r2SCAN+rVV10 gives Os-189 Moessbauer spectrometry of SrOs$_2$O$_8$ in C2/m a δ(Os) relative to the ¹⁸⁹Ir source of -2.48 mm/s.
r²SCAN gives Os-189 Moessbauer spectrometry of Th$_2$OsPt$_3$Si$_4$ in P-4m2 a δ(Os) relative to the ¹⁸⁹Ir source of 0.36 mm/s.
r²SCAN predicts that Os-189 Moessbauer spectrometry of Sr$_2$OsH$_6$ in Fm-3m has a δ(Os) relative to the ¹⁸⁹Ir source of 0.33 mm/s and an Os quadrupole coupling constant of 0.00 mm/s.
r²SCAN gives Os-189 Moessbauer spectrometry of Cs$_2$OsF$_6$ in I4/mmm a δ(Os) relative to the ¹⁸⁹Ir source of 1.44 mm/s.
r²SCAN gives Os-189 Moessbauer spectrometry of RbOsIrP$_2$ in I-4m2 a δ(Os) relative to the ¹⁸⁹Ir source of 0.45 mm/s.
r²SCAN predicts that Os-189 Moessbauer spectrometry of Sc$_3$OsZn$_2$ in Cmmm has a δ(Os) relative to the ¹⁸⁹Ir source of -1.34 mm/s.
r²SCAN gives Os-189 Moessbauer spectrometry of CsK$_2$OsO$_4$ in I-4m2 a δ(Os) relative to the ¹⁸⁹Ir source of -2.99 mm/s.
r²SCAN gives Os-189 Moessbauer spectrometry of La$_2$OsO$_5$ in I4/m a δ(Os) relative to the ¹⁸⁹Ir source of -1.37 mm/s.
r2SCAN+rVV10 gives Os-189 Moessbauer spectrometry of OsO$_3$F$_2$ in P2$_1$/c a δ(Os) relative to the ¹⁸⁹Ir source of -2.95 mm/s.
r²SCAN predicts that the 189Os Mössbauer spectrum of MgNbOsGa in F-43m has a δ(Os) relative to the ¹⁸⁹Ir source of -0.33 mm/s and an Os quadrupole coupling constant of 0.00 mm/s.
r2SCAN+rVV10 predicts that Os-189 Moessbauer spectrometry of CsK$_2$OsBr$_8$ in P2/m has a δ(Os) relative to the ¹⁸⁹Ir source of 1.11 mm/s.
r²SCAN predicts that Os-189 Moessbauer spectrometry of PrOs$_2$B$_2$ in Fddd has a δ(Os) relative to the ¹⁸⁹Ir source of -0.82 mm/s.